DFT results

compound	symmetry	system	functional	remark	result
tetragonal CuMg2GaS4	I-42m	-	r2SCAN meta-GGA	signs depend on the cell's orientation	ions' part of the Pockels coefficient (r63) 0.90 pm/V; ions' part of the Pockels coefficient (r41) 0.01 pm/V
InAlSeS2	Cmc21	holes	r2SCAN+SOC	-	Seebeck coefficient at 300 K (doping 1e+18 per cm³) 620 μV/K; Seebeck coefficient at 300 K (doping 1e+19 per cm³) 422 μV/K; Seebeck coefficient at 300 K (doping 1e+20 per cm³) 234 μV/K; Seebeck coefficient at 300 K (doping 1e+21 per cm³) 86 μV/K
monoclinic ScIn2GaO6	Cm	Ga_In^{0} center (site 1 of 2), 30-atom cell, from the pure elements	HSE06 hybrid DFT	doubtful: it includes the strain energy of another functional's geometry	defect formation energy -0.88 eV
Bi3InSn2Se8	C2/m	F on Se's site, site 4i at 0.12 0 0.46, in the growth that favours it most	r2SCAN+rVV10 with HSE06 band edges	-	formation energy with Fermi level at valence band top (charge +1) 0.10 eV; formation energy with Fermi level at valence band top (charge 0) 0.75 eV
trigonal TlGaSiO4	P31c	-	r2SCAN meta-GGA	-	electrons per atom (filled shells, Ga 4p) 0.8; band centre from the valence band top (filled shells, Ga 4p) -4.23 eV; electrons per atom (filled shells, Si 3p) 0.9; band centre from the valence band top (filled shells, Si 3p) -4.16 eV; electrons per atom (filled shells, O 2p) 5.1; band centre from the valence band top (filled shells, O 2p) -2.50 eV
tetragonal CuGa2AsS2	I-4m2	-	r2SCAN meta-GGA	-	shear modulus 41 GPa; Young's modulus 105 GPa
wurtzite AlN	P6_3mc	B_Al-B_Al associate	r2SCAN meta-GGA	some electrons of B_Al–B_Al(-2) may be the host's own	transition level above valence band (0/-2) 4.53 eV
monoclinic BaSrTiS4	P2_1/m	-	GW (G0W0@r2SCAN)	-	theoretical band gap 3.71 eV
orthorhombic TiWB	Cmcm	-	r2SCAN meta-GGA	-	electrons per atom (filled shells, Ti 3d) 2.8; band centre from the Fermi level (filled shells, Ti 3d) -2.02 eV; electrons per atom (filled shells, W 5d) 4.9; band centre from the Fermi level (filled shells, W 5d) -2.29 eV; electrons per atom (filled shells, B 2p) 2.7; band centre from the Fermi level (filled shells, B 2p) -3.61 eV
tetragonal HfZr2Pt2	P4/mbm	-	r2SCAN meta-GGA	-	resistivity times mean free path along worst axis 23.0 ×10⁻¹⁶ Ω m²
Ti12.4Nb9.5Si5.5Al5.2O67.4 glass	-	-	r2SCAN+rVV10	a learned potential made the glass; this method failed its lab check; its conductivities tend to be low	Allen-Feldman thermal conductivity at 300 K 0.953 W/(m K); thermal diffusivity at 300 K 0.424 mm²/s
cubic Ta3Co	Pm-3n	-	r2SCAN meta-GGA	-	energy of formation -0.04 eV/atom